1. greigite (Fe₃S₄): r²SCAN cell volume (Z = 8) 968.8 Å³
2. Mg2CdZnO4 (P4/mmm): PBEsol volume of the unit cell 85.30 Å³, number of formula units Z 1, volume per atom 10.66 Å³